GaNiIrLi [F-43m, No. 216]; DFT-PBEsol; cell volume 194.2 Å³; number of atoms in the cell 16
HfTa2VPbB4 [Immm]; DFT-r2SCAN; volume of the conventional unit cell 472.3 Å³; number of formula units Z 4
NiAl [R-3m, No. 166]; EAM (force field) (remark: doubtful: it relaxed to a cell whose proportions differ from the given one's by over 8%); volume of the conventional unit cell (hexagonal axes) 82.88 Å³; number of formula units Z 3
Mg2Hf3ZrIn2 [Fmmm]; PET-OMat-S (machine-learned potential); cell volume V 689.4 Å³; number of formula units Z 4
MoTiC [I41md, No. 109]; DFT-r2SCAN; cell volume V (12 atoms) 154.8 Å³; volume per atom 12.90 Å³
Sr2Pt2Cu [Immm]; DFT-r2SCAN; conventional cell volume 226.7 Å³; number of formula units Z 2; volume per atom 22.67 Å³
In3N2As [Imm2, No. 44]; DFT-PBEsol; volume of the unit cell (Z = 2) 225.9 Å³
Nb8Sn3SrO24 [P1, No. 1]; DFT-r2SCAN; unit cell volume 469.1 Å³; number of atoms in the cell 36
Ti2LuRbO6 [Amm2, No. 38]; PBEsol+U; unit cell volume 238.4 Å³; number of formula units Z 2; volume per atom 11.92 Å³
SnHgAu2S2Te2 [Fmm2, No. 42]; MACE-MPA-0 (machine-learned potential); cell volume 950.6 Å³; number of atoms in the cell 32
Fr2CoSe2 [Ibam]; r2SCAN+rVV10; unit cell volume 715.0 Å³; number of atoms in the cell 20; volume per atom 35.75 Å³
tetragonal barium titanium oxide [P4mm, No. 99]; PW91; unit-cell volume 66.49 Å³; number of atoms in the cell 5
CoAu [P4/mmm]; DFT-PBE; volume of the unit cell (Z = 1) 29.20 Å³
2H-copper(I) aluminate [P63/mmc, No. 194]; DFT-PBE; conventional cell volume 82.86 Å³; number of atoms in the cell 8
AlScGaInO6 [Cm, No. 8]; DFT (LDA); unit cell volume 230.9 Å³; number of atoms in the cell 20; volume per atom 11.54 Å³
disodium peroxide (Na2O2) [P42/mnm, No. 136]; r2SCAN+rVV10; unit cell volume 124.9 Å³; number of formula units Z 2; volume per atom 15.61 Å³
CaZn10Al2 [Fmmm]; DFT-r2SCAN; unit cell volume 818.5 Å³; number of formula units Z 4; volume per atom 15.74 Å³
Sc2SeSCl2 [Pmm2, No. 25]; DFT (LDA); unit cell volume (Z = 1) 134.3 Å³
Mn6K5Sb4As2 [I4/mmm, No. 139]; DFT-PBE; unit-cell volume 909.8 Å³; number of formula units Z 2
ordered Si0.5Sn0.5 [I213, No. 199]; DFT-r2SCAN; cell volume V 393.5 Å³; number of atoms in the cell 16
BSb [F-43m]; MACE-MPA-0 (machine-learned potential); cell volume V 149.0 Å³; number of formula units Z 4; volume per atom 18.62 Å³
TaHfSi [P-62m, No. 189]; DFT-r2SCAN; cell volume 157.5 Å³; number of atoms in the cell 9
PuAg2O4 [Cmmm, No. 65]; r2SCAN+U; cell volume (14 atoms) 258.2 Å³
Sn7Ge6PbSi2 [Pm, No. 6]; HISS; volume of the conventional unit cell 447.9 Å³; number of atoms in the cell 16; volume per atom 27.99 Å³